Task: estimate the r2SCAN meta-GGA result for HfMn2 (R-3m).
Answer: total magnetic moment 2.14 μB per formula unit

Q: What does r2SCAN+rVV10 give for CaMgTeSe (P63mc)?
A: The total magnetic moment is 0.00 μB per formula unit.

Q: What does r2SCAN+rVV10 give for Zn3Sn2Ge5P6 (I-43m)?
A: The total magnetic moment is 0.00 μB per formula unit.

Q: What does r2SCAN meta-GGA give for HfSn (Cmcm)?
A: The total magnetic moment is 0.00 μB per formula unit.

Task: estimate the r2SCAN meta-GGA result for CaRh2O4 (Pnma).
Answer: total magnetic moment 0.00 μB per formula unit

Q: What does AM05 give for FeAu (P4/nmm)?
A: The total magnetic moment is 2.71 μB per formula unit.

Q: What does r2SCAN+D4 give for Hf2I3Br3 (Pmmn)?
A: The total magnetic moment is 0.00 μB per formula unit.

Q: What does r2SCAN meta-GGA give for CaTlIn (P6_3mc)?
A: The total magnetic moment is 0.00 μB per formula unit.

Q: What does r2SCAN+rVV10 give for Pd8TcSe15 (P1) (remark: the magnetic order is undecided)?
A: The total magnetic moment is 3.03 μB per formula unit.

Task: estimate the PBE0 result for CuTa12Mo11O48 (C2) (remark: the magnetic order is undecided).
Answer: total magnetic moment 3.00 μB per formula unit

Q: What does PBEsol+SOC give for CsCl-type TmAu (remark: other calculations of this phase find no net moment)?
A: The total magnetic moment is 1.17 μB per formula unit.

Task: estimate the r2SCAN meta-GGA result for Ti2CN (R-3m).
Answer: total magnetic moment 0.00 μB per formula unit

Task: estimate the r2SCAN meta-GGA result for V5Ge3 (P6_3/mcm) (remark: doubtful).
Answer: total magnetic moment 2.33 μB per formula unit

Q: What does DFT (PBEsol) give for CoFePt6 (I4/mmm)?
A: The total magnetic moment is 0.00 μB per formula unit.

Task: estimate the r2SCAN meta-GGA result for Ni5Fe4S4 (I4/m).
Answer: total magnetic moment 0.00 μB per formula unit

Task: estimate the r2SCAN meta-GGA result for OH2BrCl3 (Cm).
Answer: total magnetic moment 0.00 μB per formula unit

Task: estimate the r2SCAN meta-GGA result for chalcopyrite copper aluminium ditelluride.
Answer: total magnetic moment 0.00 μB per formula unit

Task: estimate the r2SCAN meta-GGA result for LiTlF4 (Cmmm).
Answer: total magnetic moment 0.00 μB per formula unit

Q: What does r2SCAN meta-GGA give for Ta4TiVO12 (Cm) (remark: another spin order may be lower)?
A: The total magnetic moment is 4.91 μB per formula unit.

Q: What does r2SCAN+rVV10 give for ScVBr6 (P-31m) (remark: another spin order may be lower)?
A: The total magnetic moment is 2.0 μB per formula unit.

Task: estimate the r2SCAN meta-GGA result for AlReO4 (Cmmm).
Answer: total magnetic moment 0.00 μB per formula unit

Task: estimate the r2SCAN meta-GGA result for K2Zn2ThSe3S2 (Cmcm).
Answer: total magnetic moment 0.00 μB per formula unit

Task: estimate the r2SCANh result for BaSnO2 (P2_1/c).
Answer: total magnetic moment 0.00 μB per formula unit

Task: estimate the r2SCAN+U result for bismuth zinc titanate (I4mm).
Answer: total magnetic moment 0.00 μB per formula unit

Q: What does DFT (PBEsol) give for GdNi (Cmcm) (remark: in its own antiferromagnetic order)?
A: The total magnetic moment is 0.00 μB per formula unit.

Q: What does GAM give for CoCu4In (F-43m) (remark: not the ground state)?
A: The total magnetic moment is 1.69 μB per formula unit.

Q: What does r2SCAN meta-GGA give for RbNa5B6O12 (C2)?
A: The total magnetic moment is 0.00 μB per formula unit.

Task: estimate the r2SCAN+U result for PtCr2O6 (Pnnm).
Answer: total magnetic moment 4.00 μB per formula unit

Q: What does r2SCAN meta-GGA give for Hf16Ni31HgAl16 (I-4m2)?
A: The total magnetic moment is 0.00 μB per formula unit.

Q: What does r2SCAN meta-GGA give for ScHfTi2N4 (R3m)?
A: The total magnetic moment is 0.00 μB per formula unit.

Q: What does r2SCAN meta-GGA give for Na3In3Te2Se4 (R3m)?
A: The total magnetic moment is 0.00 μB per formula unit.

Q: What does r2SCAN meta-GGA give for RbRuO3 (Fd-3m)?
A: The total magnetic moment is 0.00 μB per formula unit.